compound; space group; functional; Re(ε) at 633 nm; imaginary permittivity ε″ at 633 nm
monoclinic scandium titanium telluride ScTiTe₄; P2/m; r2SCAN+rVV10; 1.2; 9.9
Mg8Cu2Au; C2/m; DFT-r2SCAN; -26; 17
Ti5Si2Sb; I4/mcm; DFT-r2SCAN; 5.0; 18
MoAs2; C2/m; DFT-r2SCAN; 17; 16